First-principles data

At the r2SCAN level, Ta2NbPt [P42/mmc] shows a magnitude of the Nb quadrupole coupling constant of 74.9 MHz and a frequency of the uppermost Nb NQR line of 12.5 MHz.

At the r2SCAN level, K2Al2Si3O10 [Fdd2] shows a magnitude of the Al quadrupole coupling constant of 2.27 MHz and a frequency of the uppermost Al NQR line of 0.607 MHz.